| Crystal | Symmetry | System | Theory | Theoretical band gap bowing parameter [eV] |
|---|---|---|---|---|
| Ba3Bi0.5Sb0.5N | P63/mmc, no. 194 | disordered solid solution | DFT-HSE06 | 0.01 |
| PbxGe1−xTe (x = 0.886) | Fm-3m, no. 225 | disordered solid solution | DFT-HSE06 | -1.45 |